{"formula": "Hf4Rh2In5", "sg": "P2/m, monoclinic", "xc": "DFT-r2SCAN", "ħω_p [eV]": 3.43, "Fermi velocity v_F (rms) [×10⁵ m/s]": 4.96, "ρλ [×10⁻¹⁶ Ω m²]": 22.4, "minimum plasma frequency [eV]": 2.15, "largest principal value of ω_p [eV]": 4.47, "resistivity–mean free path product along the best axis [×10⁻¹⁶ Ω m²]": 13.7}
{"formula": "MnNbRhSe4", "sg": "Cm, monoclinic", "xc": "DFT-r2SCAN", "ħω_p [eV]": 1.45, "Fermi velocity v_F (rms) [×10⁵ m/s]": 2.53, "ρλ [×10⁻¹⁶ Ω m²]": 62.3, "minimum plasma frequency [eV]": 0.92, "largest principal value of ω_p [eV]": 1.78, "resistivity–mean free path product along the best axis [×10⁻¹⁶ Ω m²]": 39.3}